DFT results

crystal	space group	method	remark	result
V4AlGeC2	P-6m2	DFT (r2SCAN)	-	magnetic moment per formula unit 0.00 μB
LaMo6S8	R-3	DFT (r2SCAN)	-	total magnetic moment per formula unit 0.00 μB
MnFe6Ga	No. 187	rev-vdW-DF2	doubtful	magnetic moment per formula unit 5.65 μB
Ni6RhPt5	No. 71	DFT (r2SCAN)	-	net magnetic moment 8.15 μB per formula unit
Mn6ZnGaSn4	No. 191	BLYP+SOC	another spin order may be lower	net moment 13.47 μB/formula unit
LiMnVO5	No. 31	DFT (r2SCAN)	another spin order may be lower	total spin moment 3.00 μB/formula unit
Mn3SiSe5	No. 17	r²SCAN+rVV10	-	M_tot per f.u. 0.00 μ_B
SrY2Al2Ge2Te3	No. 160	DFT (r2SCAN)	-	magnetic moment 0.00 μB/formula unit
Rh8B	No. 63	DFT (r2SCAN)	-	total spin moment 0.00 μB/formula unit
Ba3Fe2PbO9	No. 164	DFT (LDA)	not the ground state	total magnetic moment 7.44 μB/formula unit
CaMn3SiGe3O12	R-3	PBE0	not the ground state	total spin moment 15.0 μB per formula unit
Ag5Au3S4	No. 1	DFT (r2SCAN)	-	total magnetic moment 0.00 μB per formula unit
NiAlAsSe	No. 166	r²SCAN+rVV10	-	total spin moment 0.00 μB/formula unit
LiMgN	No. 129	r²SCAN+rVV10	-	total spin moment 0.00 μB/formula unit
Li5Ca3C6N3(CN2)	Cm	DFT (r2SCAN)	-	total spin moment 0.00 μB/formula unit
Pt2TiGa	No. 194	r²SCAN+rVV10	-	total spin moment per formula unit 0.00 μB
Rb2SiF6	No. 164	DFT (PBEsol)	-	total magnetic moment 0.00 μB/formula unit
AsOI	No. 4	r²SCAN+D4	-	net magnetic moment 0.00 μB per formula unit
Mn3Cr2S8	No. 44	DFT (r2SCAN)	-	magnetic moment per formula unit 7.01 μB
Hf3Ge	No. 221	DFT (r2SCAN)	-	net moment 0.00 μB/formula unit
Co2B	No. 140	DFT (r2SCAN)	-	total spin moment per formula unit 2.7 μB
Ba2ZnB6O12	No. 2	DFT (r2SCAN)	-	total spin moment 0.00 μB per formula unit
NbMo2O3	P4/mmm	DFT (PBEsol)	-	magnetic moment per formula unit 0.00 μB
TiSiOF6	No. 2	r²SCAN+rVV10	-	magnetic moment 0.00 μB per formula unit
Pd3Zn	No. 221	DFT (r2SCAN)	-	net moment 0.00 μB/formula unit
Ru2PtBe	No. 99	DFT (PBEsol)	-	magnetic moment per formula unit 0.00 μB
Li3FeN2	No. 72	rSCAN	other calculations of this phase find no net moment	total magnetic moment 2.30 μB/formula unit
CuMnO3	No. 2	DFT (r2SCAN)	-	magnetic moment 2.0 μB per formula unit
W2MoAl2Si4	No. 21	DFT (r2SCAN)	-	magnetic moment per formula unit 0.00 μB
ScGa	P4/mmm	BEEF-vdW	-	magnetic moment 0.00 μB/formula unit
NaNbS2	No. 194	r²SCAN+rVV10	-	total spin moment 0.00 μB per formula unit
Y3FeGa5	No. 189	DFT (PBEsol)	another spin order may be lower	total magnetic moment per formula unit 1.30 μB